Computed values

[r²SCAN] (010)-oriented orthorhombic AgCd₂GaS₄ surface (space group Pmn2₁, #31), top layer Cd₂S₂, then GaS, from the bulk band edges: VBM depth below vacuum = 6.19 eV
[HSE] Ca4PdO6 (space group R-3c), (10-11) surface, ending in O over 2 Ca, from the bulk band edges: VBM depth below vacuum = 4.91 eV
[r²SCAN] (001)-oriented tetragonal AgHg₂GaSe₄ surface (space group I4̄2m, #121): VBM depth below vacuum = 5.47 eV
[r²SCAN+rVV10] (001)-oriented orthorhombic SrAu₂SiTe₄ surface (space group I222, #23), top layer 2 Te, then SrAu₂Si, from the bulk band edges: VBM depth below vacuum = 4.95 eV
[r²SCAN] alumotantite (aluminum orthotantalate), (110) surface plane, top layer O, then Al, from the bulk band edges: VBM depth below vacuum = 7.78 eV
[r²SCAN] (001)-oriented monoclinic Rb₂BaNb₂O₇ surface (space group C2/m, #12): VBM depth below vacuum = 3.66 eV
[r²SCAN+rVV10] (010)-oriented triclinic C₁₈H₂₈Cl₄N₄O₁₀S₂Zn surface (space group P1̄, #2), top layer 2 H (out of 3 H), then H (out of 3 H) and H, from the bulk band edges: VBM depth below vacuum = 5.99 eV
[r²SCAN+rVV10] (201̄)-oriented monoclinic AsTeSe surface (space group C2/m, #12), top layer Se, then Te, from the bulk band edges: VBM depth below vacuum = 4.62 eV
[r²SCAN] Hg3STe2 (space group Cmc21), (010) surface, 7.7 Å film: VBM depth below vacuum = 5.32 eV
[r²SCAN] SnGeO4 (space group Cmmm), (100) surface, ending in O over SnGeO2, from the bulk band edges: VBM depth below vacuum = 8.66 eV
[r²SCAN+rVV10] (001)-oriented monoclinic Zn₂Sn₂SbAs₃ surface (space group C2, #5), top layer half a layer of Sb, then Zn, from the bulk band edges: VBM depth below vacuum = 4.55 eV
[r²SCAN+rVV10] (102̄)-oriented monoclinic SbAs₃Te₆ surface (space group P2₁/m, #11), top layer Te, then SbTe, from the bulk band edges: VBM depth below vacuum = 4.75 eV